[r2SCAN] SmNiSi2 in Cmcm: electrons per atom (filled shells, Sm 5d) = 2.4, band centre from the Fermi level (filled shells, Sm 5d) = -2.83 eV, electrons per atom (filled shells, Ni 3d) = 8.9, band centre from the Fermi level (filled shells, Ni 3d) = -2.57 eV, electrons per atom (filled shells, Si 3p) = 2.9, band centre from the Fermi level (filled shells, Si 3p) = -3.58 eV
[r2SCAN] intermetallic Ba2Zn4Ga3Al in P-4m2: electrons per atom (filled shells, Ga 4p) = 3.1, band centre from the Fermi level (filled shells, Ga 4p) = -2.11 eV, electrons per atom (filled shells, Al 3p) = 2.7, band centre from the Fermi level (filled shells, Al 3p) = -2.53 eV
[r2SCAN] FeB2 in Pnma: electrons per atom (filled shells, Fe 3d) = 6.9, band centre from the valence band top (filled shells, Fe 3d) = -2.58 eV, electrons per atom (filled shells, B 2p) = 2.5, band centre from the valence band top (filled shells, B 2p) = -5.57 eV
[r2SCAN] As3P in Cmcm: electrons per atom (filled shells, As 4s) = 1.8, band centre from the Fermi level (filled shells, As 4s) = -11.15 eV, electrons per atom (filled shells, As 4p) = 3.2, band centre from the Fermi level (filled shells, As 4p) = -4.28 eV, electrons per atom (filled shells, P 3p) = 3.3, band centre from the Fermi level (filled shells, P 3p) = -4.21 eV
[r2SCAN] LiDySe2 (lithium dysprosium selenide) in R-3m: electrons per atom (filled shells, Dy 5d) = 1.8, electrons per atom (filled shells, Se 4p) = 4.9, band centre from the valence band top (filled shells, Se 4p) = -1.89 eV
[r2SCAN+rVV10] Ba6BiSe2I3 in C2/m: electrons per atom (filled shells, Ba 5p) = 6.0, band centre from the Fermi level (filled shells, Ba 5p) = -14.96 eV, electrons per atom (filled shells, Bi 6s) = 1.8, band centre from the Fermi level (filled shells, Bi 6s) = -10.57 eV, electrons per atom (filled shells, Bi 6p) = 5.0, band centre from the Fermi level (filled shells, Bi 6p) = -2.06 eV
[r2SCAN+U] Na2Fe(CO3)(PO4) in P21/m: electrons per atom (filled shells, O 2p) = 5.0, band centre from the valence band top (filled shells, O 2p) = -3.21 eV
[r2SCAN] Sc2RhSi2 (scandium rhodium silicide) in C2/m: electrons per atom (filled shells, Sc 3d) = 1.9, band centre from the Fermi level (filled shells, Sc 3d) = -2.06 eV, electrons per atom (filled shells, Rh 4d) = 8.4, band centre from the Fermi level (filled shells, Rh 4d) = -3.28 eV, electrons per atom (filled shells, Si 3p) = 3.1, band centre from the Fermi level (filled shells, Si 3p) = -3.32 eV
[r2SCAN] intermetallic NaPtCd2 in Fm-3m: electrons per atom (filled shells, Pt 5d) = 9.4, band centre from the Fermi level (filled shells, Pt 5d) = -2.77 eV, electrons per atom (filled shells, Cd 4d) = 10, band centre from the Fermi level (filled shells, Cd 4d) = -9.08 eV
[r2SCAN] NdAg2Ge2 (neodymium silver germanide) in I4/mmm: electrons per atom (filled shells, Ge 4p) = 3.2, band centre from the Fermi level (filled shells, Ge 4p) = -3.26 eV
[r2SCAN] ZrTi5Sn3 in P63/mcm: electrons per atom (filled shells, Zr 4d) = 3.3, band centre from the Fermi level (filled shells, Zr 4d) = -1.77 eV, electrons per atom (filled shells, Ti 3d) = 3.0, band centre from the Fermi level (filled shells, Ti 3d) = -1.40 eV, electrons per atom (filled shells, Sn 5s) = 1.3, band centre from the Fermi level (filled shells, Sn 5s) = -8.28 eV
[r2SCAN+rVV10] UIBrF in R3m: electrons per atom (filled shells, U 6d) = 1.3, band centre from the valence band top (filled shells, U 6d) = -5.06 eV, electrons per atom (filled shells, U 5f) = 3.2, band centre from the valence band top (filled shells, U 5f) = -0.19 eV, electrons per atom (filled shells, I 5p) = 5.2, band centre from the valence band top (filled shells, I 5p) = -3.34 eV